Calculated properties

tetragonal Mn3GeC in I4/mcm was studied in DFT-PBE, where its cell volume (Z = 4) equals 224.0 Å³ and its volume per atom equals 11.20 Å³. Within DFT-r2SCAN, tetragonal NaLaHf2O6 in P4/mmm is found to have a cell volume (10 atoms) of 135.2 Å³. Within DFT-PBEsol, monoclinic Rb2CaZn2Se2S2 in Cm is found to have a volume of the unit cell (Z = 2) of 464.5 Å³ and a volume per atom of 25.81 Å³. Within PET-MAD-S 1.6 (machine-learned potential), rhombohedral Mg2BVO6 in R3 is found to have a volume of the conventional unit cell (hexagonal axes, Z = 3) of 285.0 Å³. Within rev-vdW-DF2, Hf2NbS5Te in Cm is found to have a conventional cell volume of 402.7 Å³ and a number of atoms in the cell of 18. Within DFT-HSE06, tetragonal FrGe2F5 in I4/mmm is found to have a unit cell volume (Z = 2) of 296.0 Å³. Within DFT-PBEsol, rhombohedral Hf2Zr2TiSe10 in R-3m is found to have a cell volume V (hexagonal axes) of 930.2 Å³ and a number of atoms in the cell of 45. Within PET-OMAD-S+D3(BJ) (machine-learned potential), monoclinic Ti4Ru6Bi2SbAs in Cm is found to have a unit-cell volume of 449.5 Å³ and a number of formula units Z of 2.